Within r2SCAN, Ag1 F5 K4 [I4/m] is found to have an electrons per atom (filled shells, K 3p) of 6.0, a band centre from the valence band top (filled shells, K 3p) of -11.64 eV, an electrons per atom (filled shells, Ag 4d) of 10, a band centre from the valence band top (filled shells, Ag 4d) of -0.99 eV, an electrons per atom (filled shells, F 2p) of 5.8 and a band centre from the valence band top (filled shells, F 2p) of -2.60 eV.

Ga1 Sc1 Te2 [R$\bar{3}$m] was studied in r2SCAN+rVV10, where its formation energy equals -0.92 eV/atom.

Ag4 Cu5 O10 [P$\bar{1}$] was studied in r2SCAN, where its formation energy equals -0.47 eV/atom.

Hf6 Mn1 Os5 [Immm] was studied in r2SCAN, where its formation energy equals -0.66 eV/atom.

Within PET-OMat-S (machine-learned potential), Al4 As1 In1 N4 [R3m] is found to have a lowest optical phonon at the zone centre (negative if imaginary) of 70.89 cm⁻¹.

Within r2SCAN+rVV10, Rb2PbSnBr6 [P21/c] is found to have a hole mass (at 2° from the normal to the ab plane) of 0.25 m_e, a hole mass (at 2° from a) of 0.30 m_e and a hole mass (along b) of 0.32 m_e.

The (331) surface of VTc2Sb [Fm-3m] was studied in r2SCAN+rVV10, where its surface energy equals 2.47 J/m2.

Within PBEsol, Pt5 Sn2 [P4/mmm] is found to have a lowest optical phonon at the zone centre (negative if imaginary) of 69.67 cm⁻¹.

C5 Sc5 U1 [C2/m] was studied in r2SCAN, where its density equals 5.39 g/cm³, its energy above competing phases equals -11 meV/atom, its cohesive energy equals 6.40 eV/atom and its states at Fermi level equals 0.11 per eV per atom.

Tl4WO5 [I4/m] was studied in r2SCAN, where its hole mass (in the ab plane) equals 0.95 m_e and its hole mass (along c) equals 0.53 m_e.

Holes in O9 Sr3 Ta2 Zn1 [P$\bar{3}$m1] was studied in r2SCAN + spin-orbit coupling, where its Seebeck coefficient at 300 K (doping 1e+18 per cm³) equals 692 μV/K, its Seebeck coefficient at 300 K (doping 1e+19 per cm³) equals 496 μV/K, its Seebeck coefficient at 300 K (doping 1e+20 per cm³) equals 311 μV/K and its Seebeck coefficient at 300 K (doping 1e+21 per cm³) equals 145 μV/K.

Interstitial H in SbSiTe3 [R-3] (in the growth that favours it most) was studied in r2SCAN+rVV10 with HSE06 band edges (remark: further charges may be stable), where its formation energy with Fermi level in mid gap equals 1.24 eV.

Within r2SCAN+rVV10, F4 Ti1 [I4/mmm] is found to have a nearest neighbours (Ti–F) of 1.78 Å.

Within r2SCAN+rVV10 with HSE06 band edges, the hexagonal SrTa$_{4}$O$_{11}$ (10$\bar{1}$2)/orthorhombic Rh$_{2}$S$_{3}$ (001) heterojunction, coincidence cell 2 is found to have a valence offset (film less substrate) of -3.16 eV and a conduction offset (film less substrate) of 0.604 eV.

Within r2SCAN, Ag1 N1 V1 Zr2 [P4/mmm] is found to have a resistivity times mean free path along worst axis of 23.1 ×10⁻¹⁶ Ω m².

The (10$\bar{1}$0) surface of Ba3 O9 Sc2 Ta1 [P$\bar{3}$m1] (top layer half a plane of O, then BaScO, 2 O and BaTaO) was studied in r2SCAN, where its tensile surface stress averaged over directions equals 0.3 N/m.

Within optB86b-vdW, Se4 Sn3 [R$\bar{3}$m] is found to have a volume of 26.7 Å³/atom.

Within r2SCAN+rVV10, La7HgBr12 [R-3] is found to have a distance to the next valence band of its spin of 0.09 eV.

Within r2SCAN+U+rVV10, C4H16Mn2N2O14P2 [P21/c] is found to have a largest spin moment within a sphere of 4.22 μB and a best other order less best altermagnet of -2.0 meV per magnetic atom.

Within r2SCAN+U+rVV10, Bi1 Br6 Cu2 [P$\bar{1}$] is found to have a net magnetic moment of 0.00 μB/atom.

Mg5 P4 Sr1 [P$\bar{3}$m1] was studied in LDA, where its mean electron effective mass equals 0.47 m_e.

Within r2SCAN, Co1 Ge1 [P6$_{3}$/mmc] is found to have a states at the Fermi level per eV per atom of its element (Co 3d) of 0.76, a states at the Fermi level per eV per atom of its element (Ge 4s) of 0.038 and a states at the Fermi level per eV per atom of its element (Ge 4p) of 0.23.

Co2 Mo1 [Cmcm] was studied in r2SCAN, where its net magnetic moment equals 0.00 μB/atom.

The 189Os Mössbauer spectrum of KTlOs2O8 [C2/m] was studied in r2SCAN, where its isomer shift against a source of ¹⁸⁹Ir (Os) equals -2.65 mm/s.

Within r2SCAN, La6Pt2In [C2/m] is found to have a width of hyperbolic range of 0.00 eV and a mean interband ε2 from 800 to 2500 nm of 45.

Within r2SCAN, Hf4VSn3 [I4/mcm] is found to have a calculated band gap of 0.00 eV.

Within r2SCAN+rVV10, Bi2 Cs1 O1 Ti2 [P4/mmm] is found to have a formation energy of -1.27 eV/atom.

Br8 Cs1 Ga2 Pa1 [P$\bar{1}$] was studied in r2SCAN+rVV10, where its nearest neighbours (Ga–Br) equals 2.68 Å, its nearest neighbours (Pa–Br) equals 2.68 Å and its nearest neighbours (Cs–Br) equals 3.68 Å.

Within r2SCAN+rVV10, the (101) surface of Ba1 Ir1 Sr3 [P2$_{1}$] (top layer half a plane of Sr, then Sr and, on the other side, top layer half a plane of Sr, then Sr and Sr) is found to have a mean surface energy of 0.52 J/m² and a mean tensile surface stress averaged over directions of 0.1 N/m.

BaGaWO5 [C2/c] was studied in r2SCAN+U, where its electrons per atom (filled shells, W 5d) equals 3.2, its band centre from the valence band top (filled shells, W 5d) equals -5.10 eV, its electrons per atom (filled shells, O 2p) equals 5.0 and its band centre from the valence band top (filled shells, O 2p) equals -4.23 eV.

Al1 C1 Mg1 [R$\bar{3}$m] was studied in r2SCAN+rVV10, where its colour CIELAB (L*) equals 59, its colour CIELAB (a*) equals 7, its colour CIELAB (b*) equals 9 and its colour CIELAB (C*) equals 11.

Y3RhSe2 [Immm] was studied in r2SCAN, where its elastic constant (C11) equals 126 GPa, its elastic constant (C12) equals 36.9 GPa, its elastic constant (C13) equals 60.7 GPa, its elastic constant (C22) equals 150 GPa, its elastic constant (C23) equals 45.6 GPa and its elastic constant (C33) equals 122 GPa.